Calculated properties

Crystal & Symmetry & Case & Functional & Remark & Result \\
\hline
Rb3Ag2H4I4F5 & P-42m & - & r2SCAN meta-GGA & - & shear modulus 6 GPa; Young's modulus 17 GPa \\
CrB-type SrSi & Cmcm, orthorhombic & - & r2SCAN meta-GGA & - & bulk modulus 47 GPa \\
tetragonal molybdenum germanide Mo₅Ge₃ & I4/mcm, tetragonal & - & r2SCAN meta-GGA & - & permittivity at 633 nm (ε1) 4.7; permittivity at 633 nm (ε2) 26 \\
BaMnWO6 & P312 & - & DFT (PBEsol) & - & lowest optical phonon at the zone centre (negative if imaginary) 65.22 cm⁻¹ \\
triclinic Ca35 N12 Te18 W1 (110) & P1, triclinic & - & r2SCAN+rVV10 & may be polar & surface energy 0.71 J/m2 \\
orthorhombic barium zinc hafnium selenide Ba₂ZnHfSe₅ & Cmc2₁, orthorhombic & - & r2SCAN+rVV10 & - & bulk over shear modulus 1.86; longitudinal sound speed 3.55 km/s; transverse sound speed 1.99 km/s; mean sound speed 2.21 km/s; Debye temperature 218 K; minimum lattice thermal conductivity 0.46 W/(m K) \\
cubic lanthanum bismuth oxide La₃BiO & Pm-3m, cubic & - & r2SCAN+rVV10 & - & reflectance (450 nm) 39 %; reflectance (550 nm) 36 %; reflectance (633 nm) 43 %; reflectance (650 nm) 47 % \\
triclinic potassium sodium manganese bromide KNa₂MnBr₆ & P1, triclinic & - & HSE06 hybrid DFT & - & calculated least direct gap 1.17 eV \\
kesterite-type Ag₂ZnGeS₄ & - & p-type carriers & r2SCAN + spin-orbit coupling & - & highest power factor over relaxation time (300 K) 24 ×10¹⁰ W/(m K² s); highest power factor over relaxation time (600 K) 44 ×10¹⁰ W/(m K² s); highest power factor over relaxation time (900 K) 52 ×10¹⁰ W/(m K² s) \\
FrFeF6 & R-3m & on the lattice of FrRuF6 & DFT (PBEsol) & - & lowest optical phonon at the zone centre (negative if imaginary) 17.57 cm⁻¹ \\
tetragonal Y-Cd-Al-In compound Y₆Cd₂AlIn₃ & I4mm, tetragonal & - & r2SCAN-L & - & density of states within about 0.4 eV of the Fermi level 0.636 states/eV per atom \\
tetragonal V-Ru-Ir compound V₅Ru₂Ir & I4/mmm, tetragonal & - & r2SCAN meta-GGA & - & permittivity at 633 nm (ε1) 0.53; permittivity at 633 nm (ε2) 37 \\
Ca2Rh5ZnAs2 & P4/mbm & - & r2SCAN meta-GGA & - & nearest neighbours (Rh–As) 2.44 Å; nearest neighbours (Rh–Zn) 2.73 Å; nearest neighbours (Ca–As) 2.75 Å \\
MgHgSe2 & P-4m2 & - & HSE06 hybrid DFT & - & lowest optical phonon at the zone centre (negative if imaginary) 43.00 cm⁻¹ \\
rhombohedral sodium bismuth plutonium oxide Na₂BiPuO₆ & R3, rhombohedral & - & r2SCAN meta-GGA & - & mean electron effective mass 6.00 m_e \\
LuAG (Lu₃Al₅O₁₂) & - & neutral vacancy on the O sublattice, O-rich & r2SCAN meta-GGA & - & unrelaxed formation energy 7.11 eV; change of net moment 0.0 μB \\
GaTiO3 & Cmcm & - & r2SCAN+U & - & volume 10.7 Å³/atom \\
tetragonal Ti-Fe-Pd-Bi compound Ti₂FePdBi₂ & I-42d, tetragonal & at 2.5 GPa & SCAN & - & calculated smallest direct gap 0.983 eV \\
monoclinic In3 Sc1 Se4 Te2 & Cm, monoclinic & - & HSE06+D3(BJ) & - & calculated smallest direct gap 0.506 eV \\
BaIr2In9 & P6/mmm & - & r2SCAN meta-GGA & - & plasma energy (a) 2.5 eV; plasma energy (c) 3.3 eV \\
monoclinic sodium gold phosphide NaAuP₂ & C2/c, monoclinic & - & r2SCAN + spin-orbit coupling & - & valence spin splitting 0.00 meV; valence spin splitting coefficient α 0.00 eV Å; conduction spin splitting 0.00 meV; conduction spin splitting coefficient α 0.00 eV Å \\
triclinic C₁₁H₁₀Cu₂I₂N₂S & P-1, triclinic & - & r2SCAN+rVV10 & - & hole density of states mass 10 m_e; effective density of valence states at 300 K 8.5e+20 per cm³; distance to the next valence band 0.00 eV \\
Zr3IrRhAuZn3 & P3 & neutral Rh-on-Zr antisite, 27-atom cell & r2SCAN+SOC & - & density of states within about 0.4 eV of the Fermi level 0.547 states/eV per atom \\
orthorhombic Bi1 Sb1 Se4 Tl2 & Imma, orthorhombic & - & r2SCAN+rVV10 & - & interband ε2 (3 eV) 27; interband ε2 (5 eV) 3.7 \\
hexagonal Y-Rh-In compound YRhIn & P-62m, hexagonal & - & r2SCAN meta-GGA & - & interband ε2 (0.5 eV) 102; interband ε2 (0.75 eV) 63; interband ε2 (1 eV) 33; interband ε2 (1.25 eV) 26; interband ε2 (1.5 eV) 18; interband ε2 (2 eV) 14 \\
MgS(100) on TmN(100) & - & - & r2SCAN+rVV10 & - & work of separation 0.66 J/m²; shortest distance across 2.16 Å; interface dipole 0.24 eV \\
Sr2SnS4 & P21/m & - & r2SCAN+rVV10 & - & electron density of states mass 0.53 m_e; effective density of conduction states at 300 K 9.6e+18 per cm³; distance to the next conduction band 0.25 eV; hole mass 0.81 m_e; hole density of states mass 1.5 m_e; effective density of valence states at 300 K 4.4e+19 per cm³ \\
orthorhombic magnesium mercury telluride MgHg₂Te₃ & Cmc2₁, orthorhombic & vacancy on the Hg sublattice & HSE06 hybrid DFT & - & transition level above valence band (+2/0) 0.34 eV; transition level below conduction band (+2/0) 0.78 eV; transition level above valence band (0/-2) 0.43 eV; transition level below conduction band (0/-2) 0.69 eV \\
orthorhombic strontium palladium antimonide SrPd₂Sb & Pna2₁, orthorhombic & - & r2SCAN meta-GGA & - & electrons per atom (filled shells, Pd 4d) 9.5; band centre from the Fermi level (filled shells, Pd 4d) -3.01 eV; electrons per atom (filled shells, Sb 5s) 1.6; band centre from the Fermi level (filled shells, Sb 5s) -10.09 eV; electrons per atom (filled shells, Sb 5p) 3.8; band centre from the Fermi level (filled shells, Sb 5p) -3.44 eV \\
hexagonal Pt-Ag compound PtAg₅ & P-62m, hexagonal & - & r2SCAN meta-GGA & - & net magnetic moment 0.00 μB/atom \\
cubic rubidium sodium calcium fluoride Rb₂NaCaF₆ & Fm-3m, cubic & - & r2SCAN meta-GGA & - & net magnetic moment 0.10 μB/atom \\
Cu₀.₀₈₃Ni₀.₉₁₇Nb₂O₆ & Pbcn, orthorhombic & random substitutional alloy & r2SCAN+U & - & formation energy -2.64 eV/atom \\